DFT results

Ni$_{2}$Pd$_{5}$Te (#12) was studied in r²SCAN (remark: the magnetic order is undecided), where its net magnetization equals 0.00 Bohr magnetons per atom.
BaI$_{3}$K (#63) was studied in r2SCAN+rVV10, where its electron effective mass along [100] equals 0.42 m_0, its electron m* (∥ b) equals 0.96 m_0 and its m$_{e}$* along c equals 1.9 m_0.